{"compound": "Au8Ge", "space_group": "I4/mmm", "method": "r2SCAN meta-GGA", "shear modulus [GPa]": 9.5, "Young's modulus [GPa]": 27.7, "Poisson ratio": 0.47, "density [g/cm³]": 17.3, "hydrostatic bulk modulus [GPa]": 139, "universal anisotropy index": 1.8}
{"compound": "La2GaAlN4", "space_group": "I-4", "method": "r2SCAN meta-GGA", "shear modulus [GPa]": 57, "Young's modulus [GPa]": 149}
{"compound": "Bi2Sn2Se5", "space_group": "P-3m1", "method": "r2SCAN+rVV10", "shear modulus [GPa]": 23.7, "Young's modulus [GPa]": 59.1, "Poisson ratio": 0.25, "density [g/cm³]": 6.90, "hydrostatic bulk modulus [GPa]": 37.5, "universal anisotropy index": 1.4, "lab value": "Bi2Sn2Se5 (orthorhombic): density 6.7046 g/cm³ (calculated from X-ray cell)"}
{"compound": "Hf5Si3", "space_group": "I4/mcm", "method": "r2SCAN meta-GGA", "shear modulus [GPa]": 86, "Young's modulus [GPa]": 216}
{"compound": "YScMgRu", "space_group": "P4mm", "method": "r2SCAN meta-GGA", "shear modulus [GPa]": 33.5, "Young's modulus [GPa]": 86.0, "Poisson ratio": 0.28, "density [g/cm³]": 4.86, "hydrostatic bulk modulus [GPa]": 60.3, "universal anisotropy index": 1.5}
{"compound": "La2Pd4AgSi3", "space_group": "P-4m2", "method": "r2SCAN meta-GGA", "shear modulus [GPa]": 28.4, "Young's modulus [GPa]": 79.2, "Poisson ratio": 0.39, "density [g/cm³]": 7.81, "hydrostatic bulk modulus [GPa]": 122, "universal anisotropy index": 0.94}
{"compound": "CaYAuSe3", "space_group": "P2_1/m", "method": "r2SCAN meta-GGA", "shear modulus [GPa]": 22.0, "Young's modulus [GPa]": 57.7, "Poisson ratio": 0.31, "density [g/cm³]": 6.32, "hydrostatic bulk modulus [GPa]": 50.7, "universal anisotropy index": 1.6}
{"compound": "Y2CoNi3P4", "space_group": "P-4m2", "method": "r2SCAN meta-GGA", "shear modulus [GPa]": 77.4, "Young's modulus [GPa]": 199, "Poisson ratio": 0.28, "density [g/cm³]": 6.30, "hydrostatic bulk modulus [GPa]": 152, "universal anisotropy index": 0.15}
{"compound": "NiGe3P4", "space_group": "I-42m", "method": "r2SCAN meta-GGA", "shear modulus [GPa]": 59, "Young's modulus [GPa]": 147}
{"compound": "Sr2CaAu2", "space_group": "P4/mbm", "method": "r2SCAN meta-GGA", "shear modulus [GPa]": 15.7, "Young's modulus [GPa]": 41.5, "Poisson ratio": 0.32, "density [g/cm³]": 6.61, "hydrostatic bulk modulus [GPa]": 38.1, "universal anisotropy index": 0.37}
{"compound": "La5RhTe4", "space_group": "I4/mmm", "method": "r2SCAN+rVV10", "shear modulus [GPa]": 28.3, "Young's modulus [GPa]": 72.7, "Poisson ratio": 0.29, "density [g/cm³]": 6.68, "hydrostatic bulk modulus [GPa]": 56.4, "universal anisotropy index": 2.0}
{"compound": "Sc2FePdC", "space_group": "P4/mmm", "method": "r2SCAN meta-GGA", "shear modulus [GPa]": 64.5, "Young's modulus [GPa]": 166, "Poisson ratio": 0.28, "density [g/cm³]": 5.78, "hydrostatic bulk modulus [GPa]": 126, "universal anisotropy index": 1.0}
{"compound": "MgBeH4", "space_group": "Pnma", "method": "r2SCAN meta-GGA", "shear modulus [GPa]": 28, "Young's modulus [GPa]": 67}
{"compound": "TaNb2Te6", "space_group": "C2/m", "method": "r2SCAN+rVV10", "shear modulus [GPa]": 25.9, "Young's modulus [GPa]": 64.4, "Poisson ratio": 0.24, "density [g/cm³]": 7.85, "hydrostatic bulk modulus [GPa]": 37.5, "universal anisotropy index": 2.1}
{"compound": "Sr3Ir4Zn4", "space_group": "I-43m", "method": "r2SCAN meta-GGA", "shear modulus [GPa]": 45.8, "Young's modulus [GPa]": 118, "Poisson ratio": 0.29, "density [g/cm³]": 9.18, "hydrostatic bulk modulus [GPa]": 93.1, "universal anisotropy index": 0.05}
{"compound": "SnTe3O8", "space_group": "Ia-3", "method": "r2SCAN meta-GGA", "shear modulus [GPa]": 38.3, "Young's modulus [GPa]": 82.8, "Poisson ratio": 0.08, "density [g/cm³]": 5.86, "hydrostatic bulk modulus [GPa]": 32.9, "universal anisotropy index": 0.28, "lab value": "density 6.04 g/cm³ (cubic, calculated from lattice parameter, X-ray density)"}